Calculations on Fe2ScCl8 (Cm, no. 8) with r2SCAN+U+rVV10 yield a conduction-band effective mass of 18.00 m₀. With HISS, we obtain for SrSn3Te3Se (Amm2, no. 38) a conduction-band effective mass of 0.12 m₀. With HSE06, we obtain for CsNa2Sb (Fm-3m, no. 225) a conduction-band effective mass of 0.29 m₀. With r2SCAN+rVV10, we obtain for MgIn2Po4 (I-42m) a conduction-band effective mass of 0.05 m₀. With TPSS, we obtain for Cd2MgS2Te (Imm2, no. 44) a conduction-band effective mass of 0.16 m₀. With r2SCAN+D4, we obtain for Ag3SO4F (P-43m, no. 215) a conduction-band effective mass of 0.43 m₀. Calculations on KZn2TlSb2 (P-3m1, no. 164) with r2SCAN+rVV10 yield a conduction-band effective mass of 0.27 m₀. Calculations on ordered Sn0.5Ge0.5Bi2Te4 (P2/m, no. 10) with r2SCAN+rVV10 yield a conduction-band effective mass of 0.15 m₀. With r2SCAN, we obtain for ordered Ge0.75Si0.25 (P-4m2, no. 115) a conduction-band effective mass of 0.13 m₀. Calculations on Zn2(BO3)Cl (R-3c, no. 167) with r2SCAN yield a conduction-band effective mass of 0.49 m₀. With r2SCAN, we obtain for Rb3Li2AuF9 (P-3m1, no. 164) a conduction-band effective mass of 7.80 m₀. With TASK, we obtain for Ga3Al3P4Sb2 (Pmm2, no. 25) (remark: doubtful) a conduction-band effective mass of 0.33 m₀. With r2SCAN, we obtain for Sr5(AsO4)3Cl apatite a conduction-band effective mass of 0.46 m₀. Calculations on C14H8ClCuN4 (P2/c, no. 13) with r2SCAN+rVV10 yield a conduction-band effective mass of 5.30 m₀. With HLE16, we obtain for Rb2PdF2IBr (Pm, no. 6) (remark: doubtful) a conduction-band effective mass of 1.43 m₀. Calculations on PdF2 (Pa-3, no. 205) with r2SCAN yield a conduction-band effective mass of 3.00 m₀. With rev-vdW-DF2, we obtain for PdSeBr (C2/m, no. 12) a conduction-band effective mass of 0.45 m₀. Calculations on HgSb4S8 (C2/c, no. 15) with r2SCAN+rVV10 yield a conduction-band effective mass of 0.43 m₀. Calculations on C10H18Cl2N2O4Zn (C2/c, no. 15) with r2SCAN+rVV10 yield a conduction-band effective mass of 1.90 m₀. With r2SCAN+rVV10, we obtain for BaSnS3 (Pnma) a conduction-band effective mass of 0.76 m₀. Calculations on RbCuGaF6 (C2, no. 5) with r2SCAN yield a conduction-band effective mass of 34.00 m₀. Calculations on Zn2PAt (I-42d, no. 122) with r2SCAN+rVV10 yield a conduction-band effective mass of 0.13 m₀. With PBEsol, we obtain for KLiMgSe2 (I-4m2, no. 119) a conduction-band effective mass of 0.23 m₀. Calculations on C9H11NO6S (P-1, no. 2) with r2SCAN+rVV10 yield a conduction-band effective mass of 17.00 m₀. With LDA, we obtain for BaAgAlF6 (P312, no. 149) (at 1.5 GPa) a conduction-band effective mass of 0.59 m₀. Calculations on Rb3K2AgF6 (C2/m) with r2SCAN yield a conduction-band effective mass of 0.61 m₀. Calculations on AlInO2Cl2 (Pmm2) with r2SCAN+rVV10 yield a conduction-band effective mass of 0.43 m₀. With r2SCAN+rVV10, we obtain for C14H16CdN2O6S (C2/c, no. 15) a conduction-band effective mass of 5.40 m₀. Calculations on C7H7NO3S (P-1, no. 2) with r2SCAN+rVV10 yield a conduction-band effective mass of 2.57 m₀. Calculations on NaLiTa2O6 (R3) (1 + 1 superlattice) with r2SCAN yield a conduction-band effective mass of 0.96 m₀. With r2SCAN, we obtain for Sn3(AsO4)F3 (R3, no. 146) a conduction-band effective mass of 1.40 m₀. With r2SCAN, we obtain for ordered Hf0.25Ti0.75O2 (Cm, no. 8) (+2% biaxial strain in the (001) plane, other dimensions held) a conduction-band effective mass of 0.81 m₀.